Computed values

Al3CrO6 (Pc) by r2SCAN+U → volume of the unit cell 176.6 Å³, number of formula units Z 2
monoclinic RuPt$_2$NiSi$_4$ (No. 6) by MACE-MPA-0 (machine-learned potential) → cell volume V (8 atoms) 113.9 Å³
MgZn2-type ScTc$_2$ by r2SCAN → unit-cell volume 201.1 Å³, number of formula units Z 4
Zn2SCl2 (P-3m1) by SevenNet-0+D3(BJ) (machine-learned potential) → unit cell volume (5 atoms) 96.06 Å³
CsK2Pb2Br7 (Imm2) by r2SCAN+rVV10 → unit cell volume 918.5 Å³, number of formula units Z 2, volume per atom 38.27 Å³
triclinic Ba$_4$MgAu (No. 2) by r2SCAN → unit cell volume (12 atoms) 558.5 Å³
orthorhombic Ru$_2$CoNiAl$_4$ (No. 71) by SevenNet-0 (machine-learned potential) → conventional cell volume (32 atoms) 410.3 Å³, volume per atom 12.82 Å³
rhombohedral HgIrF$_6$ (No. 148) by r2SCAN → unit-cell volume (hexagonal axes, 24 atoms) 342.9 Å³
orthorhombic La$_3$SnS$_2$ (No. 71) by r2SCAN+rVV10 → unit cell volume (Z = 2) 344.3 Å³
monoclinic Co$_3$MnF$_{12}$ (No. 15) by HSE06 → unit cell volume 824.3 Å³, number of atoms in the cell 64
KCe2Se3 (P63/mmc) by r2SCAN+rVV10 → unit cell volume (12 atoms) 356.5 Å³, volume per atom 29.71 Å³
cubic Cs$_2$SeBr$_6$ (No. 225) by PBE → volume of the conventional unit cell (Z = 4) 1376 Å³
orthorhombic BaSr$_3$S$_4$ (No. 65) by r2SCAN+rVV10 → cell volume V 457.3 Å³, number of formula units Z 2
orthorhombic ScNi$_4$In (No. 65) by HSE12s → volume of the unit cell 170.9 Å³, number of atoms in the cell 12, volume per atom 14.25 Å³
Cu2B2O3I2 (P321) by r2SCAN → conventional cell volume 177.0 Å³, number of atoms in the cell 9
ZrRu2Zn (P4/mmm) by r2SCAN+SOC → volume of the conventional unit cell (4 atoms) 60.87 Å³
rhombohedral MnSc$_2$HfSe$_6$ (No. 146) by r2SCAN+rVV10 → cell volume (hexagonal axes, Z = 3) 717.3 Å³, volume per atom 23.91 Å³
hexagonal Sc$_2$ZrO (No. 194) by r2SCAN → unit-cell volume 139.1 Å³, number of formula units Z 2
hexagonal RuCrCN (No. 186) by AM05 → conventional cell volume (8 atoms) 70.86 Å³
Cs2NaZnF6 (Fm-3m) by PET-MAD-S 1.6 (machine-learned potential) → cell volume V (40 atoms) 654.5 Å³, volume per atom 16.36 Å³
monoclinic ordered CuGaSe$_{0.5}$S$_{0.5}$Te (No. 5) by HSE06 → unit cell volume (16 atoms) 383.4 Å³
rhombohedral MnCoIrSi (No. 166) by r2SCAN → unit cell volume (hexagonal axes, Z = 6) 294.5 Å³
monoclinic Zn$_4$S$_3$Se (No. 6) by Stillinger-Weber (force field) → unit cell volume 165.9 Å³, number of formula units Z 1
4H-Ag (No. 194) by EAM (force field) → volume of the conventional unit cell (4 atoms) 68.21 Å³